Computed values

crystal & space group & case & method & lattice thermal conductivity [W/(m K)] & isotopically pure lattice thermal conductivity [W/(m K)] & lattice thermal conductivity in 100 nm grains [W/(m K)] & lattice thermal diffusivity [mm²/s] & isochoric heat capacity [MJ/(m³ K)] & heat capacity weighted anharmonic linewidth percent of frequency \\
\hline
lithium rhodium sulfide LiRhS₄ & #14 & absolute temperature 300 K & r2SCAN meta-GGA & 15 & 15 & 9.1 & 6.9 & 2.19 & 1.1 \\
sodium titanium oxide Na₂Ti₃O₇ & #11 & absolute temperature 300 K & r2SCAN meta-GGA & 2.0 & 2.0 & 1.8 & 0.75 & 2.64 & 6.8 \\